Calculated properties

## ScCuSn (P6₃mc, #186)
r2SCAN meta-GGA results
unit cell volume: 114.5 Å³
number of formula units Z: 2
volume per atom: 19.08 Å³

## Bi2Se2Te (R3m)
PET-OMat-S+D3(BJ) (machine-learned potential) results
unit cell volume (hexagonal axes): 450.9 Å³
number of formula units Z: 3

## ZrMnSi (Pnma)
DFT (PBE) results
unit-cell volume (Z = 4): 188.9 Å³

## La₂Cu₉Ti₈Ru₄O₃₆ (Immm, #71)
r2SCAN meta-GGA results
cell volume (118 atoms): 1226 Å³
volume per atom: 10.39 Å³